Calculations on Tl3Ba2NpS6 (C2/m, No. 12) with r²SCAN+rVV10 yield a hull distance of 54 meV per atom, an E_coh of 4.34 eV atom⁻¹, a density of 6.15 g/cm³ and a ΔEf with SOC of -1.407 eV atom⁻¹.
Calculations on NbZn2 (P63/mmc, No. 194) with DFT (r2SCAN) yield an E_form of -0.23 eV atom⁻¹.
Calculations on HfW2VO8 (C222, No. 21) (with the lattice vectors of HfTi2VO8) with hybrid DFT (HSE06) yield a calculated energy band gap of 0.00 eV.
Calculations on Cu8TiTe4I4 (F-43m) with DFT-PBEsol yield a calculated energy band gap of 0.86 eV.
With DFT (r2SCAN), we obtain for RbMnOSe (Pmmn, No. 59) an average QTAIM charge of Rb of 0.78 e, an average QTAIM charge of Mn of 1.46 e, an average QTAIM charge of O of -1.35 e and an average QTAIM charge of Se of -0.90 e.
Calculations on Ba4SrIr3O12 (C2/m) with DFT (r2SCAN) yield a D(EF) of 0.34 per eV per atom.
Calculations on HgCdO2 (R-3m) with r²SCAN shifted to the HSE06 gap yield a no(589 nm) of 2.17 and an index of refraction along c at a wavelength of 589 nm of 2.54.
Calculations on K4NiPdS4 (C2/m, No. 12) with hybrid DFT (HSE06) yield a calculated direct band gap of 2.823 eV.
Calculations on La3Ni8Ag (R3m, No. 160) with DFT (r2SCAN) yield a D(EF) of 0.55 per eV per atom.
With hybrid DFT (HSE06), we obtain for K2PbNi(NO2)6(110) surface (Fm-3, No. 202) (terminated by O over 2 O, 2 N, O and 2 O, from the bulk band edges) an E_vac − E_CBM of 4.36 eV.
With DFT (r2SCAN), we obtain for NiGe2 (Cmce, No. 64) (temp. 300 K) a size of cubic forces relative to harmonic forces in per cent for classical thermal motion of 21, a percentage of the inverse lifetime of heat-carrying phonons due to four-phonon collisions of 7 and a wave-like tunneling share of κL in percent of 9.
With DFT (r2SCAN), we obtain for Sc2PtSi (Amm2, No. 38) a Drude plasma frequency of 3.61 eV, a Fermi-surface rms average of vF of 4.51 ×10⁵ m/s, an interconnect figure of merit ρλ of 18.2 ×10⁻¹⁶ Ω m², a ħω_p,min of 1.53 eV, a max. plasma freq. of 5.60 eV and a resistivity–mean free path product along the best axis of 8.08 ×10⁻¹⁶ Ω m².